## LiGa(NH2)4 (P2_1), conduction electrons
r²SCAN + SOC results
highest power factor over relaxation time (300 K): 2.8 ×10¹⁰ W/(m K² s)
highest power factor over relaxation time (600 K): 7.8 ×10¹⁰ W/(m K² s)
highest power factor over relaxation time (900 K): 14 ×10¹⁰ W/(m K² s)

## cesium barium uranium oxide (Cs2BaU2O7) (I4/mmm)
r²SCAN+U results
energy above hull: 0.0 meV/atom
density: 7.13 g/cm³

## La8Si5As (I-4)
r²SCAN results
net magnetic moment: 0.00 μB per atom

## Co3N (P6322), +0.8% biaxial strain in the (10-10) plane
PBEsol+DMFT results
largest lasting moment of a d shell in the paramagnet: 0.526 μB
largest instantaneous moment of a d shell: 1.558 μB
mass enhancement of the quasiparticles: 2.060

## SrCaMgAsP (Cmc2_1), absolute temperature 600 K
r²SCAN+rVV10 results
lattice thermal conductivity: 1.4 W/(m K)
isotopically pure lattice thermal conductivity: 1.4 W/(m K)
lattice thermal conductivity in 100 nm grains: 1.2 W/(m K)
lattice thermal diffusivity: 0.88 mm²/s
isochoric heat capacity: 1.61 MJ/(m³ K)
heat capacity weighted anharmonic linewidth percent of frequency: 3.3

## K2IrH2F8 (P2_1/c)
r²SCAN results
cohesive energy with spin-orbit coupling: 3.74 eV/atom

## sodium copper chloride (Na2CuCl4) (C2/m)
r²SCAN results
hole mass (along b): 6.5 m_e
hole mass (at 17° from [10−1]): 8.2 m_e
hole mass (at 20° from [101]): 11 m_e

## zirconium pentatelluride (Cm)
r²SCAN+rVV10 results
remark: has imaginary modes
most imaginary phonon frequency: -18 cm-1
highest phonon frequency: 227 cm-1
highest longitudinal phonon frequency at gamma: 223 cm-1

## calcium vanadium oxide (Ca2VO4) (Pbca)
r²SCAN+U results
net magnetic moment: 0.00 μB per atom

## VIr/3C-SiC(110) interface
r²SCAN with HSE06 band edges results
remark: this method failed its lab check
electron barrier: 0.61 eV
hole barrier: 1.61 eV

## Ba4OF6 (P-42m)
r²SCAN results
net magnetic moment: 0.00 μB per atom

## lanthanum boride (LaB) (Cmcm)
r²SCAN+rVV10 results
mean Bader charge (La): 0.88 e
mean Bader charge (B): -0.88 e

## yttrium zirconate (Fd-3m)
an optimally tuned hybrid with spin-orbit coupling results
calculated band gap: 5.11 eV

## pyrite-type PdN2 (Pa-3), Br substituting for N, 1 in 32
HSE06 results
calculated gap between filled and empty levels: 0.000 eV

## film of AgInSe2(103) on AgAlTe2(103), lattice match 3
r²SCAN+rVV10 results
work of separation: 1.24 J/m²
shortest distance across: 2.40 Å
interface dipole: -0.28 eV

## Sc-Cu-Al compound Sc2CuAl (P4/mmm)
PET-OMat-S (machine-learned potential) results
shear modulus (Hill average): 39.52 GPa
Young's modulus (Hill average): 102.0 GPa
elastic constant C11: 113.4 GPa
elastic constant C12: 52.24 GPa
elastic constant C13: 74.80 GPa
elastic constant C33: 100.2 GPa